DFT results

BaCr2S4 in Pmmn; r2SCAN and HSE06; wavenumber ν̃ of the most intense IR line 300 cm-1; maximum IR mode intensity 433 km/mol; total integrated IR intensity 2330 km/mol; highest infrared-active longitudinal optical mode frequency 374 cm-1
apatite-type Ba5V3O12Cl; DFT (r2SCAN) (remark: without LO-TO splitting); highest phonon wavenumber at q = 0 (without LO–TO splitting) 884 cm-1
Ca2NiPt3Si4 in P-4m2; DFT (r2SCAN); total DOS at the Fermi energy calculated with SOC 0.44 per eV per atom; atomization energy per atom with SOC 5.20 eV/atom
rhombohedral LaAlO3, Pt interstitial migration, charge state 0; DFT (r2SCAN); 3D migration barrier 1.20 eV
ZrH2Po in R3m; r2SCAN shifted to the HSE06 gap; refractive index extrapolated to infinite wavelength 4.51; electronic contribution to the dielectric constant 20.4; real part of the complex refractive index at 589 nm 3.21; double refraction at long wavelengths 0.834; Δn(589 nm) 1.449; direct absorption onset at α = 1 μm⁻¹ 1.03 eV
Nd2Ni2In in P4/mbm; DFT (r2SCAN); number of electrons in occupied 5d states per Nd atom 2.3; barycentre of the filled part of the Nd 5d band referenced to the Fermi energy -2.12 eV; number of electrons in occupied 3d states per Ni atom 8.9; barycentre of the filled part of the Ni 3d band referenced to the Fermi energy -1.68 eV; number of electrons in occupied 5s states per In atom 1.2; barycentre of the filled part of the In 5s band referenced to the Fermi energy -5.76 eV
DyBi2O4I in P4/mmm; DFT (r2SCAN); number of electrons in occupied 2p states per O atom 5.0; O 2p-band center vs. VBM (occupied states) -2.75 eV; number of electrons in occupied 5p states per I atom 5.5; I 5p-band center vs. VBM (occupied states) -1.50 eV
RaErAgTe3 in Cmcm; hybrid DFT (HSE06) (remark: 4f levels left out); computed band gap 1.4 eV
Hg2GeSiAs4 in I-4, -1% uniaxial strain along [001]; SOGGA; min. optical phonon freq. at Γ (imag. as negative) 21.39 cm-1
MoAu in Pmmn, on the lattice of TaAu; hybrid DFT (HSE06); computed band gap 0.0 eV
cubic Y2O3 in Ia-3, Ca on Y's site next to Hf on Y's site; hybrid DFT (HSE06); binding energy Eb for (Ca(Y)-Hf(Y))^{+} formed from Ca(Y)^{0} + Hf(Y)^{+} (positive if bound) 0.17 eV; binding energy Eb for (Ca(Y)-Hf(Y))^{0} formed from Ca(Y)^{-} + Hf(Y)^{+} (positive if bound) 0.37 eV; binding energy Eb for (Ca(Y)-Hf(Y))^{-} formed from Ca(Y)^{-} + Hf(Y)^{0} (positive if bound) 0.15 eV
diamond-cubic Ge in Fd-3m, substitutional Zn atom (Zn(Ge)), in the growth that favours it most; r2SCAN with HSE06 band edges (remark: further charges may be stable); defect formation energy ΔHD,q (q = -1, EF = EV) 1.17 eV; defect formation energy ΔHD,q (q = -2, EF = EV) 1.44 eV